DFT results

PBE predicts that trigonal Na₂CoMnO₄ (P3̄m1, trigonal) has a unit-cell volume (8 atoms) of 82.64 Å³.

r2SCAN gives Rb4AlInGa4 (Imm2) a unit-cell volume of 624.6 Å³ and a number of formula units Z of 2.

MACE-MPA-0 (machine-learned potential) gives Co5Ni4Ag3 (Cm) a unit-cell volume of 307.1 Å³, a number of atoms in the cell of 24 and a volume per atom of 12.79 Å³.

r2SCAN predicts that TeO2 (C2) (remark: doubtful: it relaxed to a cell whose proportions differ from the given one's by over 8%) has a unit-cell volume of 188.8 Å³, a number of formula units Z of 4 and a volume per atom of 15.74 Å³.

HSE06+D3 gives LaHBrI (P63mc) a unit-cell volume (Z = 2) of 226.0 Å³.

LDA gives monoclinic Cd₂Hg₂Se₃Te (Pm, monoclinic) a unit-cell volume of 234.2 Å³ and a number of formula units Z of 1.

r2SCAN gives monoclinic Ru₃Cu₂Al₅ (P2/m, monoclinic) a unit-cell volume of 131.3 Å³ and a number of formula units Z of 1.

AM05 predicts that tetragonal HfPt (P4/nmm, tetragonal) has a unit-cell volume (4 atoms) of 72.71 Å³ and a volume per atom of 18.18 Å³.

r2SCAN gives FeIr7 (Fm-3m) a unit-cell volume of 449.0 Å³ and a number of formula units Z of 4.

r2SCAN+rVV10 predicts that cubic K₂Sn₂O₃ has a unit-cell volume (28 atoms) of 566.7 Å³.

PBE predicts that orthorhombic CaGa₂Al₂ (Imm2, orthorhombic) has a unit-cell volume of 210.1 Å³, a number of atoms in the cell of 10 and a volume per atom of 21.01 Å³.

PBEsol gives monoclinic CaGaTaO₅ (C2/c, monoclinic) a unit-cell volume (32 atoms) of 413.0 Å³.

GFN1-xTB (tight binding) gives Ag (Fm-3m) a unit-cell volume of 75.65 Å³ and a number of atoms in the cell of 4.

PBEsol gives orthorhombic MgNi₂O₃ (Immm, orthorhombic) (remark: not the ground state) a unit-cell volume (Z = 2) of 108.3 Å³.

r2SCAN+rVV10 predicts that InSn3As (Imm2) has a unit-cell volume of 644.2 Å³ and a number of formula units Z of 4.

r2SCAN+rVV10 gives antifluorite dipotassium monoxide a unit-cell volume of 252.7 Å³ and a number of atoms in the cell of 12.

HSE06 predicts that LaEr2NC2 (P-3m1) has a unit-cell volume of 100.7 Å³, a number of formula units Z of 1 and a volume per atom of 16.78 Å³.

SCAN+rVV10 gives rhombohedral LiSiNO (R3m, rhombohedral) a unit-cell volume (hexagonal axes) of 112.4 Å³, a number of formula units Z of 3 and a volume per atom of 9.370 Å³.

r2SCAN+U predicts that monoclinic Bi₂₄Cu₇MnO₄₈ (C2, monoclinic) has a unit-cell volume of 2450 Å³ and a number of formula units Z of 2.

r2SCAN+U gives rhombohedral Ni₁₆GaSn₁₅O₄₈ (R3, rhombohedral) a unit-cell volume (hexagonal axes, Z = 3) of 2652 Å³ and a volume per atom of 11.05 Å³.

r2SCAN gives Co2VAl (Fm-3m) a unit-cell volume (16 atoms) of 186.7 Å³.

HSE12s predicts that Sc4FeCoSi2Ge2 (Cm) has a unit-cell volume of 326.0 Å³ and a number of formula units Z of 2.

PBEsol predicts that tetragonal ZrScPd₄Zn₆ (I4mm, tetragonal) has a unit-cell volume (24 atoms) of 364.3 Å³.

SevenNet-l3i5+D3(BJ) (machine-learned potential) predicts that orthorhombic CdZn₃S₃Se (Pmm2, orthorhombic) has a unit-cell volume of 173.1 Å³ and a number of formula units Z of 1.

PBEsol predicts that trigonal FeNi₂Al₃ (P3̄m1, trigonal) has a unit-cell volume (6 atoms) of 69.68 Å³.

PBEsol gives δ-TiCu (P4/mmm, tetragonal) a unit-cell volume of 27.33 Å³ and a number of atoms in the cell of 2.

r2SCAN predicts that LiCa2AgP2 (Pnma) has a unit-cell volume (24 atoms) of 481.7 Å³.

MACE-MPA-0 (machine-learned potential) predicts that tetragonal UNi₂Si₂ (P4/nmm, tetragonal) (remark: not the ground state) has a unit-cell volume of 148.8 Å³ and a number of formula units Z of 2.

PET-MAD-S 1.6 (machine-learned potential) predicts that Rh2CuPb (Fm-3m) has a unit-cell volume (16 atoms) of 245.0 Å³.

r2SCAN gives trigonal Mg₂CdZn₃Te₆ (P3m1, trigonal) a unit-cell volume (12 atoms) of 303.4 Å³.

PET-OMAD-S (machine-learned potential) gives tetragonal TiOF₂ (titanyl fluoride) (P4/mmm, tetragonal) a unit-cell volume (4 atoms) of 55.67 Å³.

r2SCAN predicts that monoclinic FeRh₂Pt₈ (C2/m, monoclinic) has a unit-cell volume (22 atoms) of 326.3 Å³.